triclinic Ca12Fe8HfO48Si4Zr7 (P-1, No. 2)
functional: r²SCAN+U
total magnetic moment: 0.00 μB/formula unit

Mo3Te2Se4 (Cm)
functional: r²SCAN+rVV10
total spin moment: 0.00 μB per formula unit

monoclinic Cs2CuSe3SnTe (Cm, No. 8)
functional: GGA-PBEsol
remark: another spin order may be lower
magnetic moment per formula unit: 0.77 μB

rhombohedral manganese indium iodide (Mn3InI8) (R-3m, No. 166)
functional: r²SCAN+U+rVV10
total magnetic moment per formula unit: 14.63 μB

Pb2Bi2Te5 (P3m1)
functional: r²SCAN+rVV10
net moment per formula unit: 0.00 μB

tetragonal MoNi14Cu intermetallic (P4/mmm, No. 123)
functional: r²SCAN
total magnetic moment: 7.43 μB/formula unit

cubic Sc2NiPt intermetallic (Fm-3m, No. 225)
functional: r²SCAN
magnetic moment per formula unit: 0.00 μB

Pr3ScCo8As8 (P4/mmm)
functional: r²SCAN
remark: 4f moments left out; the magnetic order is undecided
total moment μ_tot: 0.00 μB per formula unit

K2PdTeO5 (P21/m)
functional: r²SCAN
total magnetic moment: 0.00 μB/formula unit

monoclinic Br2Cl10Cs2Hg5 (C2/m, No. 12)
functional: r²SCAN
magnetic moment: 0.00 μB/formula unit

tetragonal RuNi8 intermetallic (I4/mmm, No. 139)
functional: GGA-PBEsol
total moment μ_tot: 5.49 μB per formula unit

Fe7Pt (Im-3m)
functional: r²SCAN
total moment μ_tot: 19.70 μB per formula unit